At the r2SCAN+rVV10 level, C13H11N3O2S in P-1 shows a cell volume of 588.6 Å³, a number of atoms in the cell of 60 and a volume per atom of 9.810 Å³.

At the DFT (PBEsol) level, LuNiP<sub>2</sub> in P4/nmm, No. 129 shows a cell volume of 120.5 Å³, a number of atoms in the cell of 8 and a volume per atom of 15.07 Å³.

At the r2SCAN meta-GGA level, Au<sub>9</sub>Zn<sub>4</sub> in I4/m, No. 87 shows a cell volume of 427.2 Å³, a number of atoms in the cell of 26 and a volume per atom of 16.43 Å³.

According to optB86b-vdW, CaRuZn in Imma, No. 74 has a cell volume of 214.4 Å³ and a number of atoms in the cell of 12.

At the DFT-LDA level, MgNbOsGa in F-43m, No. 216 shows a cell volume (Z = 4) of 239.2 Å³ and a volume per atom of 14.95 Å³.

According to DFT (PBEsol), MgSiO3 in R3c has a cell volume (hexagonal axes, 30 atoms) of 252.6 Å³.

At the r2SCAN meta-GGA level, Cs3TaNb2O6F6 in Pc shows a cell volume (Z = 2) of 609.8 Å³ and a volume per atom of 16.94 Å³.

At the r2SCAN meta-GGA level, K<sub>2</sub>P<sub>3</sub> in Fddd, No. 70 shows a cell volume (Z = 16) of 2305 Å³.

According to PBE+D3(BJ), h-MgO in P63/mmc has a cell volume of 44.30 Å³, a number of formula units Z of 2 and a volume per atom of 11.07 Å³.

At the r2SCAN meta-GGA level, La<sub>2</sub>MgAl<sub>3</sub> in P6<sub>3</sub>/mmc, No. 194 shows a cell volume (12 atoms) of 283.3 Å³.

According to TM, CaZn<sub>2</sub>Ga<sub>3</sub> in P6/mmm, No. 191 has a cell volume (6 atoms) of 108.3 Å³.

At the r2SCAN meta-GGA level, Pb<sub>2</sub>Mn<sub>2</sub>S<sub>3</sub>Te in Pm, No. 6 (remark: not the ground state) shows a cell volume of 229.7 Å³ and a number of atoms in the cell of 8.